Calculated properties

r2SCAN meta-GGA run on Al3Hf2Mn (No. 194) finished: log moment slope with log volume = 0.89, hydrostatic bulk modulus = 121 GPa
r2SCAN meta-GGA run on CrNiAl2 (P4/mmm) finished: log moment slope with log volume = 1.94, hydrostatic bulk modulus = 125 GPa
r2SCAN meta-GGA run on Cu2EuSn2 (No. 12) finished: log moment slope with log volume = 0.04, hydrostatic bulk modulus = 69.2 GPa
r2SCAN meta-GGA run on CeGeIr (No. 62) finished: log moment slope with log volume = 3.95, hydrostatic bulk modulus = 116 GPa